orthorhombic CaO$_{4}$Ta$_{2}$ (space group Pbcm, orthorhombic) was studied in HSE06, where its calculated least direct gap equals 2.49 eV, its calculated band gap with spin-orbit coupling equals 2.10 eV, its density equals 8.87 g/cm³ and its energy above competing phases equals 25 meV/atom.

Within r2SCAN+rVV10, C15H9ClO (space group P21) is found to have a quadrupole coupling size (Cl) of 67.1 MHz and a highest NQR line (Cl) of 33.6 MHz.

tetragonal Co$_{9}$Ga$_{2}$Zn (space group P4/mmm, tetragonal) (-1.5% biaxial strain in the (001) plane) was studied in PBEsol, where its strain normal to the (001) plane equals 2.367 %.

A Cu$_\text{i}$ center in monoclinic N$_{6}$Zr$_{5}$ (space group C2/m, monoclinic) was studied in r2SCAN (remark: with the framework broken), where its binding energy of one added Cu atom equals -0.38 eV.

monoclinic BrGeI$_{2}$ (space group C2/m, monoclinic) was studied in r2SCAN+rVV10, where its shear modulus equals 6 GPa and its Young's modulus equals 14 GPa.

WSO6 (space group Cmmm) was studied in PBEsol, where its volume equals 11.9 Å³/atom.

Within r2SCAN, cubic AgBa$_{2}$H$_{6}$Na (space group Fm$\bar{3}$m, cubic) is found to have a nearest neighbours (Ag–H) of 2.01 Å, a nearest neighbours (Na–H) of 2.18 Å and a nearest neighbours (Ba–H) of 2.96 Å.

orthorhombic Mn$_{2}$O$_{8}$Ti$_{3}$ (space group Pmna, orthorhombic) was studied in HSE06, where its formation energy equals -2.81 eV/atom.

Within r2SCAN+rVV10, amorphous Ge34As26Se40 (remark: a learned potential made the glass) is found to have a mean Born charge (As) of -0.03 e, a mean Born charge (Ge) of 2.09 e and a mean Born charge (Se) of -1.76 e.

monoclinic C$_{11}$H$_{11}$Br$_{2}$N$_{2}$Sb (space group P2$_{1}$/m, monoclinic) was studied in r2SCAN+rVV10, where its energy above hull equals 211 meV/atom, its cohesive energy equals 4.75 eV/atom, its density equals 2.34 g/cm³ and its formation energy with spin-orbit coupling equals -0.090 eV/atom.

monoclinic Co$_{3}$Ni$_{7}$ (space group C2/m, monoclinic) was studied in EAM (force field), where its lowest optical phonon at the zone centre (negative if imaginary) equals 110.2 cm⁻¹.

triclinic Cd$_{8}$S$_{2}$Se$_{3}$Te$_{3}$ (space group P1, triclinic) was studied in Stillinger-Weber (force field), where its bulk modulus equals 50 GPa.

Within HSE06+D3(BJ), GaPGeS (space group P3m1) is found to have a highest zone-centre vibration of the computed cell of 394.7 cm⁻¹.

Ba2RhVO6 (space group Fm-3m) was studied in Hartree-Fock, where its volume equals 12.6 Å³/atom.

Within r2SCAN, monoclinic BaPTe$_{3}$ (1 0 $\bar{1}$) (space group P2$_{1}$/c, monoclinic) is found to have a surface ionization energy of 5.03 eV.

Within r2SCAN, tetragonal Hf$_{2}$Pd$_{9}$Zn (space group P4/mmm, tetragonal) is found to have a unscreened plasma energy of free electrons of 3.81 eV, a least unscreened plasma energy over polarisations of 2.79 eV, a lowest plasmon of 9.47 eV, a sunlight absorbed by an opaque piece of 45 %, a daylight through a 10 nm film of 12 % and a width of hyperbolic range of 0.00 eV.

trigonal AgErTe$_{2}$ (space group P3m1, trigonal) was studied in HSE06 (remark: 4f levels left out), where its calculated band gap equals 1.70 eV.

monoclinic Ca$_{3}$P$_{6}$PuTh$_{2}$ (space group C2/m, monoclinic) was studied in r2SCAN+rVV10, where its energy above hull equals 12 meV/atom, its cohesive energy equals 5.22 eV/atom, its density equals 5.63 g/cm³ and its formation energy with spin-orbit coupling equals -1.528 eV/atom.

Within r2SCAN+rVV10, non-crystalline Ge$_{0.37}$Ti$_{0.36}$Si$_{0.27}$O$_{2}$ (remark: a learned potential made the glass) is found to have a density of 3.383 g/cm³, a Young's modulus of 66.325 GPa, a mean coordination of the cations of 4.345, a mean bond length of 1.760 Å and a formation energy of -2.590 eV/atom.

MgBe4Se5 (space group I-4) was studied in r2SCAN+rVV10, where its net magnetic moment equals 0.00 μB/atom.

Within r2SCAN, the (112) surface of NaBiF4 (space group P4/mmm) is found to have a surface energy of 0.39 J/m2.

The Ba$_\text{Hf}$-H$_\text{i}$ associate in monoclinic hafnium oxide (space group P2$_{1}$/c, monoclinic) was studied in HSE06, where its transition level above valence band (-1/-3) equals 4.35 eV and its transition level below conduction band (-1/-3) equals 1.34 eV.

Within r2SCAN+rVV10, C15H14BrCuN3O2 (space group P-1) is found to have a mean Bader charge (N) of -1.31 e, a mean Bader charge (H) of 0.10 e, a mean Bader charge (Cu) of 1.04 e, a mean Bader charge (C) of 0.30 e, a mean Bader charge (O) of -1.23 e and a mean Bader charge (Br) of -0.60 e.

Rb₃Ag₂CeF₉ (space group P3̄m1) was studied in r2SCAN shifted to the HSE06 gap, where its refractive index at 589 nm (across c) equals 2.12 and its refractive index at 589 nm (along c) equals 3.15.